DFT results

HSE06 run on PdPt5Ge3 in Amm2, #38 finished: volume of the unit cell (18 atoms) = 274.5 Å³, volume per atom = 15.25 Å³
r2SCAN run on Ba4EuPd3O12 in C2/m, #12 finished: unit cell volume = 596.0 Å³, number of formula units Z = 2, volume per atom = 14.90 Å³
r2SCAN run on NaAg2RhF6 in Fm-3m finished: unit cell volume = 543.2 Å³, number of atoms in the cell = 40
r2SCAN run on CaAg6Ga2 in P4/mmm finished: cell volume = 170.5 Å³, number of atoms in the cell = 9
PET-OMAD-S (machine-learned potential) run on Sn2CGe in P3m1 finished: unit-cell volume = 86.39 Å³, number of atoms in the cell = 4
SevenNet-0 (machine-learned potential) run on CaInFeF6 in P3m1, #156 finished: unit cell volume (9 atoms) = 141.4 Å³, volume per atom = 15.71 Å³
PBEsol run on ZnPbSn2P3Sb in P1, #1 finished: unit cell volume (8 atoms) = 213.4 Å³
vdW-DF-C09 run on ScSbS2 in C2/c, #15 finished: unit cell volume = 374.9 Å³, number of atoms in the cell = 16
PET-OMat-S+D3(BJ) (machine-learned potential) run on wurtzite gallium phosphide in P63mc, #186 finished: volume of the unit cell = 80.80 Å³, number of formula units Z = 2
PBEsol run on RuRh4Ti5 in P4/mmm, #123 finished: unit cell volume (10 atoms) = 143.9 Å³
LDA run on V in Im-3m finished: unit-cell volume (2 atoms) = 25.16 Å³, volume per atom = 12.58 Å³
PBEsol run on corundum vanadium sesquioxide finished: unit cell volume (hexagonal axes) = 280.3 Å³, number of formula units Z = 6
r²SCAN+U run on MnClF in Pmn21, #31 finished: unit cell volume = 101.9 Å³, number of atoms in the cell = 6, volume per atom = 16.98 Å³
mBEEF run on Zr2Al in I4/mcm, #140 finished: cell volume (Z = 4) = 249.1 Å³
r2SCAN run on orthorhombic lutetium chromite finished: unit-cell volume (Z = 4) = 213.2 Å³, volume per atom = 10.66 Å³
r2SCAN run on Ca2AgBiS4 in Cmmm, #65 finished: unit cell volume = 365.3 Å³, number of atoms in the cell = 16, volume per atom = 22.83 Å³
PET-OMat (a learned potential that was trained on PBE), at its own relaxed structure and not DFT's run on Th3Si2 in P4/mbm, #127 finished: unit cell volume = 257.2 Å³, number of atoms in the cell = 10, volume per atom = 25.72 Å³
PBEsol run on Ga3Al2P3Bi2 in R3m, #160 finished: unit cell volume (hexagonal axes) = 733.9 Å³, number of atoms in the cell = 30
HSEsol run on Mg8Zn7GeSi16As32 in I-4, #82 finished: unit cell volume = 2845 Å³, number of formula units Z = 2
PBE run on Al5P3As2 in R3m finished: unit-cell volume (hexagonal axes) = 656.7 Å³, number of formula units Z = 3
PBE run on WO2Te in P4/mmm, #123 finished: volume of the unit cell = 80.13 Å³, number of formula units Z = 1, volume per atom = 20.03 Å³
r2SCAN run on HfTiZnN in P63mc, #186 finished: volume of the conventional unit cell = 114.6 Å³, number of atoms in the cell = 8, volume per atom = 14.33 Å³
rev-vdW-DF2 run on Zn2NCl in Pna21, #33 finished: volume of the conventional unit cell (Z = 4) = 273.1 Å³
CHGNet 0.3.0 (machine-learned potential) run on HfZr2SiO8 in Pmm2 finished: volume of the unit cell = 133.4 Å³, number of atoms in the cell = 12
HSE06 run on Pt7Ni2 in P-31m, #162 finished: volume of the conventional unit cell = 131.5 Å³, number of formula units Z = 1
PET-MAD-S 1.6 (machine-learned potential) run on Pb2MgS3 in P-3m1, #164 finished: cell volume = 283.0 Å³, number of formula units Z = 2
r2SCAN run on Ag3Cl2F2 in P-1 finished: conventional cell volume = 131.0 Å³, number of formula units Z = 1
PBEsol run on Si2GeC in P-4m2, #115 finished: unit cell volume = 59.93 Å³, number of formula units Z = 1
MACE-MPA-0 (machine-learned potential) run on ScCoZn in Imma finished: unit cell volume (Z = 4) = 179.6 Å³, volume per atom = 14.96 Å³
LDA run on Ba2SrAu3O6 in C2/m finished: unit cell volume (24 atoms) = 496.0 Å³
r2SCAN run on NaLiNb2S4 in P-3m1, #164 finished: volume of the conventional unit cell (8 atoms) = 134.9 Å³
r²SCAN+rVV10 run on CaBi2Te4 in Pnma, #62 finished: conventional cell volume (Z = 4) = 966.6 Å³